Simulation summary

RbMn2S4 (space group P2/m) by r²SCAN => energy of formation -1.00 eV/atom
Pd3Te2 (021) [Cmcm]/zirconium dichloride (0001) [R3m] interface by r2SCAN+rVV10 => shortest distance across 2.93 Å
NaCo2Al9 (space group P6/mmm), (11-20) surface, no spin by r²SCAN => work function 4.05 eV
SrAl2Si2O8 (strontium aluminosilicate) (space group P-3c1), at T = 300 K by r²SCAN => cubic forces at classical thermal displacements percent of harmonic 13, four phonon percent of heat carrying phonons scattering 7, tunnelling percent of conductivity 5